formula & symmetry & method & remark & result \\
\hline
NiAs-type magnesium telluride & - & DFT-r2SCAN & - & cell volume (4 atoms) 105.3 Å³ \\
CoNiB2 & #59 & DFT-r2SCAN & - & cell volume (8 atoms) 62.16 Å³ \\
Li2AgNpCl8 & #2 & r²SCAN+U & - & cell volume 320.6 Å³; number of atoms in the cell 12 \\
CsTlSnCl5Br & Imm2 & mBEEF & - & cell volume (18 atoms) 587.9 Å³ \\
PbVCSn & P3m1 & PET-OMat-S (machine-learned potential) & - & cell volume 85.46 Å³; number of formula units Z 1 \\
gamma-triphosphorus pentanitride & - & DFT-r2SCAN & - & cell volume (16 atoms) 149.9 Å³; volume per atom 9.370 Å³ \\
KZrTe2 & R3m & DFT (LDA) & - & cell volume (hexagonal axes) 346.6 Å³; number of atoms in the cell 12 \\
SnGe5Si2 & #160 & r²SCAN+SOC & - & cell volume (hexagonal axes) 565.0 Å³; number of atoms in the cell 24 \\
PtAg2 & #63 & EAM (force field) & - & cell volume (Z = 4) 188.8 Å³ \\
AgCuMnCl6 & #15 & r²SCAN+U & - & cell volume (Z = 4) 801.7 Å³ \\
yttrium fluorosulfide & #198 & r²SCAN+rVV10 & - & cell volume 223.7 Å³; number of formula units Z 4 \\
NiPdCu4Zn6 & I4/mmm & DFT (LDA) & - & cell volume (Z = 2) 285.4 Å³; volume per atom 11.89 Å³ \\
Zn3HgS2Se2 & #160 & DFT-r2SCAN & - & cell volume (hexagonal axes, 24 atoms) 545.3 Å³; volume per atom 22.72 Å³ \\
Zr2O & #164 & HSE12s & - & cell volume (Z = 1) 47.46 Å³ \\
Ba3SrGa4Si4 & #187 & DFT-r2SCAN & - & cell volume 312.9 Å³; number of formula units Z 1; volume per atom 26.08 Å³ \\
wurtzite cadmium oxide & #186 & DFT-PBEsol & - & cell volume 64.34 Å³; number of formula units Z 2 \\
Ta2Nb2CN3 & #164 & PET-OMAD-S (machine-learned potential) & - & cell volume 87.01 Å³; number of atoms in the cell 8; volume per atom 10.88 Å³ \\
Hg2Mg4SeTe5 & #156 & DFT-r2SCAN & - & cell volume (12 atoms) 399.5 Å³ \\
γ′-TaCo3 & - & PET-OMAD-S (machine-learned potential) & - & cell volume 46.20 Å³; number of atoms in the cell 4; volume per atom 11.55 Å³ \\
DyCuOSe & #129 & DFT-r2SCAN & not the ground state & cell volume (8 atoms) 132.6 Å³; volume per atom 16.58 Å³ \\
Cr2TaO6 & #33 & r²SCAN+U+rVV10 & - & cell volume (36 atoms) 371.2 Å³ \\
KNN & #160 & DFT-PBEsol & - & cell volume (hexagonal axes, 30 atoms) 378.3 Å³ \\
SrIn2Se4 & I422 & r²SCAN+rVV10 & - & cell volume 404.5 Å³; number of formula units Z 2 \\
Y3Ni6N & #12 & DFT-r2SCAN & - & cell volume 1786 Å³; number of formula units Z 12; volume per atom 14.88 Å³ \\